Computed values

TaNiSi₂ [Pmn2₁, #31] | AM05 | unit cell volume 103.6 Å³ | number of atoms in the cell 8
FeCoP₃Se [P1̄, #2] | DFT-r2SCAN | cell volume (12 atoms) 165.0 Å³
LiNiAlO₃ [P3₁12, #151] | r²SCAN+U | cell volume (Z = 3) 148.7 Å³
Ca₃CoO [Pm3̄m, #221] | DFT-PBEsol | cell volume 101.7 Å³ | number of formula units Z 1